CeOs4P12 (space group Im-3) | r²SCAN+D3 | formation energy -0.8 eV/atom
hexagonal S2Se6TaW3 (space group P-6m2, #187) | r²SCAN+D3(BJ) (remark: doubtful: it includes the strain energy of another functional's geometry) | formation energy -0.8 eV/atom
rhombohedral CsO3Sb (space group R-3, #148) | HSE06 | formation energy -1.6 eV/atom
orthorhombic MgO2Zn (space group Pna21, #33) | PBEsol+D3(BJ) (remark: doubtful: it includes the strain energy of another functional's geometry) | formation energy -2.1 eV/atom